compound	symmetry	case	method	surface energy of the lowest termination of the easiest face at the N-rich limit [J/m²]	work function of the lowest termination of the easiest face at the N-rich limit [eV]
CuW2N3	P63/mmc	rich: N	r²SCAN	2.01	5.41